Within PET-OMat-S (machine-learned potential), tetragonal Ni3Co4Cu (P-4m2, tetragonal) is found to have a conventional cell volume of 87.38 Å³ and a number of formula units Z of 1.
cubic Cu3MgO4 (P-43m, cubic) was studied in DFT (PBE), where its unit cell volume equals 94.82 Å³ and its number of formula units Z equals 1.